First-principles data

When BaAlSiF [P4/nmm] is calculated with r²SCAN, the unit-cell volume is 173.9 Å³ and the number of atoms in the cell is 8.
We ran MACE-MPA-0 (machine-learned potential) on CsNaIn2O2 [Cm] and found that its cell volume is 320.5 Å³, its number of formula units Z is 2 and its volume per atom is 26.71 Å³.
We ran rev-vdW-DF2 on HfTi2Se6 [P-31c] and found that its conventional cell volume is 405.9 Å³ and its number of formula units Z is 2.
We ran PBE+D3(BJ) on Mg4I5Br3 [Cm] and found that its unit-cell volume is 746.5 Å³, its number of atoms in the cell is 24 and its volume per atom is 31.10 Å³.
When h-zirconium ruthenium phosphide is calculated with r2SCAN+rVV10, the unit cell volume (9 atoms) is 136.1 Å³ and the volume per atom is 15.12 Å³.
When Zn7Al [Fm-3m] is calculated with PET-OMAD-S (machine-learned potential), the unit cell volume (32 atoms) is 461.4 Å³.
We ran BLYP on K2Au2SeS5 [C2] and found that its cell volume is 596.5 Å³, its number of atoms in the cell is 20 and its volume per atom is 29.83 Å³.
We ran vdW-DF2 on PbHg2SeTe2 [P3m1] and found that its conventional cell volume is 199.9 Å³ and its number of formula units Z is 1.
We ran MACE-MPA-0 (machine-learned potential) on CsCdI2Br [C2] and found that its unit cell volume is 820.7 Å³ and its number of formula units Z is 4.
We ran r²SCAN on Sc2N [R-3m] and found that its volume of the unit cell (hexagonal axes) is 144.3 Å³ and its number of atoms in the cell is 9.
When nevskite (bismuth monoselenide) is calculated with rev-vdW-DF2, the unit-cell volume is 360.5 Å³ and the number of formula units Z is 6.
When CaCu2S2 [P-3m1] is calculated with r²SCAN, the unit cell volume (Z = 1) is 85.30 Å³.
When ThZnC [Cmcm] is calculated with r²SCAN, the cell volume (Z = 4) is 212.0 Å³.
We ran PET-OMat-S (machine-learned potential) on In4AlB3Sb4As4 [Imm2] and found that its volume of the unit cell is 802.4 Å³ and its number of atoms in the cell is 32.
We ran r²SCAN on Ca2SrBr6 [P-62m] and found that its cell volume (9 atoms) is 256.8 Å³.
We ran r2SCANh on tetradymite-type Sb2Te2Se [R-3m] and found that its unit cell volume (hexagonal axes) is 481.5 Å³ and its number of atoms in the cell is 15.
When PbSi2C3 [P63mc] is calculated with PET-OMat-S (machine-learned potential), the volume of the unit cell (Z = 2) is 155.8 Å³.
When NbV2Zn3 [C2/m] is calculated with GGA-PBEsol, the cell volume V (Z = 2) is 166.8 Å³.
When Zr3Te2S4 [P3m1] is calculated with HSE06, the cell volume V is 255.0 Å³ and the number of formula units Z is 1.
When Ca2MoO5 [I4mm] is calculated with HSE06, the unit-cell volume (16 atoms) is 303.3 Å³ and the volume per atom is 18.96 Å³.
When BaHfNCl [R3m] is calculated with GGA-PBE, the volume of the unit cell (hexagonal axes) is 245.3 Å³ and the number of formula units Z is 3.
When Cu5Pb [C2/m] is calculated with r²SCAN, the volume of the conventional unit cell is 169.5 Å³ and the number of formula units Z is 2.
When Cs6AgAuO2 [P-6m2] is calculated with r²SCAN, the unit cell volume is 390.8 Å³ and the number of atoms in the cell is 10.
When La2CoGeSb [P4/nmm] is calculated with r²SCAN, the unit cell volume is 275.5 Å³ and the number of formula units Z is 2.
When Ba3LaRuZnO8 [Amm2] is calculated with r²SCAN, the volume of the conventional unit cell (28 atoms) is 427.2 Å³.
We ran LDA on Mg2SnSiN4 [I-4] and found that its cell volume V is 191.1 Å³, its number of formula units Z is 2 and its volume per atom is 11.94 Å³.
When HfPtSn [F-43m] is calculated with PET-OMat-S (machine-learned potential), the volume of the conventional unit cell (12 atoms) is 259.6 Å³ and the volume per atom is 21.63 Å³.
When HoLa2O4Cl [P4/mmm] is calculated with GGA-PBEsol, the volume of the conventional unit cell (Z = 1) is 141.5 Å³ and the volume per atom is 17.68 Å³.
When Ca6Ge2O [Fm-3m] is calculated with r²SCAN, the unit cell volume (36 atoms) is 879.4 Å³ and the volume per atom is 24.43 Å³.
When Ti2NbB6 [P6/mmm] is calculated with r²SCAN, the unit-cell volume (Z = 1) is 78.84 Å³ and the volume per atom is 8.760 Å³.
When WReSn [I4/mmm] is calculated with GGA-PBEsol, the unit cell volume (12 atoms) is 216.4 Å³.
We ran r²SCAN on Cr12Ga2Sn [I4/m] and found that its unit cell volume is 365.9 Å³, its number of atoms in the cell is 30 and its volume per atom is 12.20 Å³.